DFT results

Formula & Space group & Case & Functional & Remark & Result \\
\hline
Hf3Sn & Cmcm & - & r2SCAN & - & cell volume per atom 21.4 Å³/atom \\
Cs2CdF4 & I4/mmm & - & HSE06 & doubtful & harmonic average of the effective mass of holes over crystal directions 1.566 mₑ \\
CdZn$_{3}$Te$_{4}$ & P$\bar{4}$m2 & - & PET-MAD-S 1.6 (machine-learned potential) & - & softest optical mode frequency at q = 0 (negative if unstable) 39.33 cm⁻¹ \\
Na6Au2O & Fm-3m & - & r2SCAN & - & imaginary dielectric function ε$_{2}$ (interband only) at 3 eV 5.3; imaginary dielectric function ε$_{2}$ (interband only) at 5 eV 2.4 \\
rock-salt PrN & Fm-3m & holes & r2SCAN+SOC & The undoped crystal's own electrons and holes change the coefficient by 10 μV/K or more up to 10¹⁹ per cm³ at 300 K, up to 10²⁰ at 600 K and up to 10²⁰ at 900 K, and the second set's often at heavier doping and lower temperature too. Those values, of which some even have their sign reversed, hang on the gap, and on giving electrons and holes the same relaxation time. r2SCAN usually makes a gap too narrow. In the DFT code and without spin-orbit coupling, HSE06 gives these bands a gap of 0.54 eV & 600 K Seebeck coefficient when doped to 1e+18 carriers per cubic centimeter -39 μV/K; 600 K Seebeck coefficient when doped to 1e+19 carriers per cubic centimeter -1 μV/K; 600 K Seebeck coefficient when doped to 1e+20 carriers per cubic centimeter 203 μV/K; 600 K Seebeck coefficient when doped to 1e+21 carriers per cubic centimeter 131 μV/K \\
NaCl-type terbium bismuthide & - & - & HSE06 & - & undoped electrical conductivity over relaxation time at room temperature 120 ×10¹⁸ per Ω m s; undoped electrical conductivity over relaxation time at 600 K 120 ×10¹⁸ per Ω m s; undoped electrical conductivity over relaxation time at 900 K 120 ×10¹⁸ per Ω m s \\
1L-ZrSe$_{2}$/Au(110) & - & - & r2SCAN+rVV10 & - & energy per unit area to separate the interface into unrelaxed slabs 0.778 J/m2; equilibrium interlayer distance d$_{eq}$ 2.449 Å; work function Φ of the contact 5.026 eV \\
Ga$_{3}$Al$_{2}$P$_{2}$As$_{3}$ & Cm & substitutional silicon impurity at the aluminum site (Si$_\text{Al}$) (site 2 of 2), site fraction 1/6 & r2SCAN+rVV10 & - & substitution energy 2.13 eV \\
La3CuSnSe7 & No. 173 & - & MACE-MPA-0 (machine-learned potential) & - & cell volume per atom 26.8 Å³/atom \\
La$_{5}$Rh$_{2}$Sn & I4/mcm & - & r2SCAN & - & calculated bandgap 0.00 eV \\
SnGeO$_{3}$ & C2/c & - & r2SCAN & - & effective mass of conduction electrons along a direction inclined 6° to the reciprocal lattice vector a* 0.33 mₑ; electron effective mass along a direction 6° from [001] 0.38 mₑ; electron effective mass along [010] 0.57 mₑ \\
Y$_{2}$AgCuO$_{4}$ & P$\bar{6}$m2 & - & r2SCAN & - & energy above hull (E$_{hull}$) 76 meV per atom; atomisation energy per atom 5.83 eV atom⁻¹; mass per unit volume 5.39 g/cm^3 \\
film of Mo$_{2}$B(001) on CaAg(001) & - & - & r2SCAN+rVV10 & - & W$_{sep}$ 2.42 J/m2; d$_{min}$ (film–substrate) 2.79 Å; work function of Mo$_{2}$B minus that of CaAg 1.80 eV \\
LuGe2TaO8 & I-4 & - & r2SCAN & - & calculated bandgap 3.94 eV \\
Rh$_{2}$Pt$_{4}$Cu$_{3}$ & C2/m & - & r2SCAN & - & electronic density of states at the Fermi level N(E$_{F}$) 1.08 per eV per atom \\
CdGaSbS & R3m & - & HSE06 & - & calculated bandgap 0.88 eV \\
Ni2Pd4Au3In3 & P3m1 & - & PBEsol & - & cell volume per atom 15.8 Å³/atom \\
K$_{2}$LiYI$_{6}$ & R3 & - & PBEsol & - & Θ$_{D}$ (elastic) 113.6 K \\
CaIrZnSn & Cmc21 & 193Ir Mössbauer spectrum & r2SCAN & - & chemical isomer shift of Ir relative to iridium metal 0.35 mm/s \\
silver diphosphide (AgP$_{2}$) & C2/m & - & r2SCAN & - & plasma frequency ω$_{p}$ 1.08 eV; rms electron group velocity at E$_{F}$ 3.95 ×10⁵ m/s; product of electrical resistivity ρ and carrier mean free path λ 173 ×10⁻¹⁶ Ω m²; minimum plasma frequency 0.90 eV; maximum plasma energy ħω_p 1.31 eV; resistivity × MFP along the best axis 124 ×10⁻¹⁶ Ω m² \\
BeCN$_{2}$ & I$\bar{4}$m2 & - & r2SCAN & - & largest linear electro-optic coefficient 0.42 pm/V; max. electro-optic FOM (n³r) 2.82 pm/V; maximum electro-optic figure of merit n³r/ε (ε along the field) 0.61 pm/V \\
(NH$_{4}$)$_{2}$CrF$_{5}$·6H$_{2}$O & P$\bar{3}$c1 & - & r2SCAN+U+rVV10 shifted to the HSE06 gap & - & long-wavelength limit of the optical refractive index n$_{∞}$ 1.45; clamped-ion dielectric permittivity ε(∞) 2.11; refractive index at a wavelength of 589 nm 1.46; optical anisotropy Δn in the long-wavelength limit 0.021; birefringence value (Δn) at λ = 589 nm 0.022; reciprocal dispersive power 79 \\
Sc$_{6}$Co$_{5}$Ru & Immm & - & r2SCAN & - & bulk modulus B$_{0}$ 105 GPa \\
Rb2Pt3S4 & Fmmm & - & r2SCAN+rVV10 shifted to the HSE06 gap & - & a-axis refractive index at 589 nm 2.73; refractive index for 589 nm light polarised parallel to the b-axis 2.75; RI at 589 nm (along c) 2.67 \\